Within r²SCAN, MgZn2-type Ni₂U is found to have a modulus of rigidity of 59.1 GPa, a Young's modulus of elasticity of 156 GPa, a lateral contraction ratio ν of 0.32, a mass per unit volume of 13.8 g/cm³, a K of 147 GPa and a universal anisotropy index A^U of 0.08. Experimentally, it has a density of 13.46 g/cm³ (C14).

Within rVV10, NiCo₄RhPt₂ (P4/mmm, No. 123) is found to have an E_f of -0.01 eV per atom.

Within PBEsol+DMFT, Cu₃Sr₂O₅ (Immm, No. 71) ((001) biaxial strain, ε = -2.25%) is found to have a maximum long-time d-shell magnetic moment in the paramagnetic phase of 0.741 μ_B and a maximum equal-time d-shell moment of 0.944 μ_B.

Ag₄Y₃Ca (P4/mmm, No. 123) was studied in r²SCAN, where its Im ε_inter at ħω = 0.5 eV equals 70, its Im ε_inter at ħω = 0.75 eV equals 39, its Im ε_inter at ħω = 1 eV equals 15, its Im ε_inter at ħω = 1.25 eV equals 8.6, its Im ε_inter at ħω = 1.5 eV equals 5.1 and its Im ε_inter at ħω = 2 eV equals 4.3.

Within GGA-PBEsol, Mg2FeH6 (Fm-3m) is found to have a theoretical Eg (direct) of 1.775 eV.

The (Ti_Hf–V_Hf) defect complex in hafnium oxide (Pca2₁, No. 29) was studied in HSE (remark: Ti_Hf–v_Hf(+2) can rearrange into a lower defect; the host may rearrange around Ti_Hf–v_Hf(+2); the host may rearrange around Ti_Hf–v_Hf(0); Ti_Hf–v_Hf can rearrange into a lower defect), where its (2+/0) thermodynamic transition level above the valence band edge equals 0.51 eV and its (2+/0) thermodynamic transition level below the conduction band edge equals 5.57 eV.

Hg3Tl2S2 (Cmmm) was studied in r2SCAN+rVV10, where its principal component of the electric field gradient at the sulfur site equals 13.2 ×10²¹ V/m², its ηQ(S) equals 0.08, its S NQCC (absolute value) equals 22.1 MHz and its highest zero-field quadrupole resonance frequency of the S nuclei equals 11.1 MHz.

Within GGA-PBEsol, Ti₂SiN (P6₃/mmc, No. 194) is found to have a B0 of 196 GPa.